Computed values

Task: estimate the r2SCAN+rVV10 and r2SCAN result for SrGa2Te4 (space group Cccm, no. 66).
Answer: electron Frohlich coupling 0.518, electron polaron binding 11 meV, electron polaron mass 0.25 m_e and mean longitudinal polar phonon 21 meV

Task: estimate the r2SCAN result for La2Cu2O2TeS (space group P4mm, no. 99).
Answer: electron Frohlich coupling 1.51, electron polaron binding 54 meV, electron polaron mass 0.82 m_e, hole Frohlich coupling 1.73, hole polaron binding 62 meV and hole polaron mass 1.0 m_e

Task: estimate the r2SCAN result for Y2GeMoO8 (space group I-4, no. 82).
Answer: electron Frohlich coupling 5.30, electron polaron binding 365 meV and mean longitudinal polar phonon 63 meV

Task: estimate the r2SCAN result for Li6Sr3Ta2O11 (space group Pmma, no. 51).
Answer: electron Frohlich coupling 3.50, electron polaron binding 252 meV, electron polaron mass 2.8 m_e, hole Frohlich coupling 5.57 and mean longitudinal polar phonon 68 meV

Task: estimate the r2SCAN result for MgB2C2 (space group Cmce).
Answer: electron Frohlich coupling 0.553, electron polaron binding 38 meV, electron polaron mass 0.74 m_e, hole Frohlich coupling 0.622, hole polaron binding 43 meV and hole polaron mass 0.73 m_e

Task: estimate the r2SCAN result for Sr4N2S (space group Cmcm, no. 63).
Answer: electron Frohlich coupling 1.45, electron polaron binding 55 meV, electron polaron mass 0.42 m_e, hole Frohlich coupling 2.97, hole polaron binding 115 meV and hole polaron mass 2.8 m_e

Task: estimate the r2SCAN+rVV10 and r2SCAN result for BaHgS2 (space group Pmc21, no. 26).
Answer: electron Frohlich coupling 1.47, electron polaron binding 36 meV, electron polaron mass 0.50 m_e, hole Frohlich coupling 2.86, hole polaron binding 71 meV and hole polaron mass 2.4 m_e

Task: estimate the r2SCAN result for CaScAlSiO6 (space group C2, no. 5).
Answer: electron Frohlich coupling 6.90, hole Frohlich coupling 9.98 and mean longitudinal polar phonon 76 meV

Task: estimate the r2SCAN+rVV10 and r2SCAN result for MgTe (magnesium telluride) (space group R-3m, no. 166).
Answer: electron Frohlich coupling 0.684, electron polaron binding 24 meV, electron polaron mass 0.44 m_e, hole Frohlich coupling 0.985, hole polaron binding 36 meV and hole polaron mass 0.72 m_e

Task: estimate the r2SCAN result for PtIn6Ge2O9 (space group Fm-3m).
Answer: electron Frohlich coupling 0.686, electron polaron binding 37 meV, electron polaron mass 0.19 m_e and mean longitudinal polar phonon 53 meV

Task: estimate the r2SCAN result for Zn2MoO4(TeO3) (space group P21).
Answer: electron Frohlich coupling 4.37, electron polaron binding 216 meV and mean longitudinal polar phonon 46 meV

Task: estimate the r2SCAN result for Ag2CdSiTeS3 (space group Cm, no. 8).
Answer: electron Frohlich coupling 0.496, electron polaron binding 14 meV, electron polaron mass 0.21 m_e, hole Frohlich coupling 1.07, hole polaron binding 30 meV and hole polaron mass 1.0 m_e

Task: estimate the r2SCAN result for AgGaAl4S8 (space group P-42m, no. 111).
Answer: electron Frohlich coupling 1.00, electron polaron binding 45 meV, electron polaron mass 0.72 m_e, hole Frohlich coupling 1.90, hole polaron binding 85 meV and hole polaron mass 3.0 m_e

Task: estimate the r2SCAN result for MgPt3O6 (space group Cmmm, no. 65).
Answer: electron Frohlich coupling 0.738, electron polaron binding 31 meV, electron polaron mass 2.0 m_e, hole Frohlich coupling 0.810, hole polaron binding 33 meV and hole polaron mass 0.99 m_e

Task: estimate the r2SCAN+rVV10 and r2SCAN result for BaY2Se4 (space group Pnma, no. 62).
Answer: electron Frohlich coupling 1.53, electron polaron binding 42 meV, electron polaron mass 0.67 m_e, hole Frohlich coupling 1.97, hole polaron binding 55 meV and hole polaron mass 1.3 m_e

Q: What does r2SCAN give for ordered AgAlSe1.5S0.5 (space group C2, no. 5)?
A: The electron Frohlich coupling is 0.460, the electron polaron binding is 15 meV, the electron polaron mass is 0.20 m_e and the mean longitudinal polar phonon is 33 meV.

Q: What does r2SCAN give for BaZnTi2O6 (space group C2/c, no. 15)?
A: The electron Frohlich coupling is 7.06, the hole Frohlich coupling is 4.98, the hole polaron binding is 309 meV and the mean longitudinal polar phonon is 56 meV.

Task: estimate the r2SCAN result for Na3Y3(BO3)4 (space group P63mc, no. 186).
Answer: electron Frohlich coupling 3.66, electron polaron binding 232 meV, electron polaron mass 1.8 m_e, hole Frohlich coupling 6.09 and mean longitudinal polar phonon 60 meV

Task: estimate the r2SCAN result for SnNb2O6 (tin niobate) (space group R3m, no. 160).
Answer: electron Frohlich coupling 7.70, hole Frohlich coupling 6.52 and mean longitudinal polar phonon 61 meV

Task: estimate the r2SCAN result for Sr3Cu2Sc2O5S2 (space group I4/mmm, no. 139).
Answer: electron Frohlich coupling 2.36, electron polaron binding 88 meV, electron polaron mass 0.65 m_e and mean longitudinal polar phonon 36 meV

Q: What does r2SCAN give for AgZnPS4 (space group Pna21)?
A: The electron Frohlich coupling is 1.26, the electron polaron binding is 40 meV, the electron polaron mass is 1.3 m_e, the hole Frohlich coupling is 1.25, the hole polaron binding is 40 meV and the hole polaron mass is 1.3 m_e.

Q: What does r2SCAN give for ordered Sr0.25Ca0.75TiO3 (space group Pm, no. 6)?
A: The electron Frohlich coupling is 2.37, the electron polaron binding is 205 meV and the mean longitudinal polar phonon is 84 meV.

Q: What does r2SCAN+rVV10 and r2SCAN give for Ba2AgSb (space group Fm-3m, no. 225)?
A: The electron Frohlich coupling is 0.253, the electron polaron binding is 3.8 meV, the electron polaron mass is 0.19 m_e, the hole Frohlich coupling is 0.250, the hole polaron binding is 3.8 meV and the hole polaron mass is 0.23 m_e.

Q: What does r2SCAN give for LiF (lithium fluoride) (space group Fm-3m, no. 225)?
A: The electron Frohlich coupling is 4.68, the electron polaron binding is 410 meV, the electron polaron mass is 3.0 m_e, the hole Frohlich coupling is 11.8 and the mean longitudinal polar phonon is 82 meV.

Task: estimate the r2SCAN+rVV10 and r2SCAN result for PbC10N2H8Br2 (space group C2/m, no. 12).
Answer: electron Frohlich coupling 7.00, hole Frohlich coupling 5.73 and mean longitudinal polar phonon 16 meV

Task: estimate the r2SCAN+rVV10 and r2SCAN result for SnGeOF2 (space group C2/m, no. 12).
Answer: electron Frohlich coupling 3.52, electron polaron binding 164 meV, hole Frohlich coupling 3.87, hole polaron binding 181 meV and mean longitudinal polar phonon 44 meV

Q: What does r2SCAN give for Ba2SrO3 (space group P-3m1, no. 164)?
A: The electron Frohlich coupling is 2.86, the electron polaron binding is 155 meV, the electron polaron mass is 1.0 m_e, the hole Frohlich coupling is 5.94 and the mean longitudinal polar phonon is 52 meV.

Q: What does r2SCAN give for SrCa2WN4 (space group Pbca, no. 61)?
A: The electron Frohlich coupling is 2.92, the electron polaron binding is 142 meV and the mean longitudinal polar phonon is 47 meV.

Task: estimate the r2SCAN result for ZnAlON (space group Pca21, no. 29).
Answer: electron Frohlich coupling 0.927, electron polaron binding 64 meV, electron polaron mass 0.33 m_e and mean longitudinal polar phonon 69 meV

Task: estimate the r2SCAN result for KNaTeO3·3H2O (space group P31c, no. 159).
Answer: electron Frohlich coupling 4.62, electron polaron binding 233 meV, electron polaron mass 4.7 m_e, hole Frohlich coupling 9.27 and mean longitudinal polar phonon 47 meV

Q: What does r2SCAN give for Li8N2Te (space group I41md)?
A: The electron Frohlich coupling is 1.72, the electron polaron binding is 84 meV, the electron polaron mass is 0.86 m_e, the hole Frohlich coupling is 3.13 and the hole polaron binding is 153 meV.

Task: estimate the r2SCAN+rVV10 and r2SCAN result for Al2Se3 (aluminum selenide) (space group Cc, no. 9).
Answer: electron Frohlich coupling 0.710, electron polaron binding 28 meV, electron polaron mass 0.43 m_e and mean longitudinal polar phonon 39 meV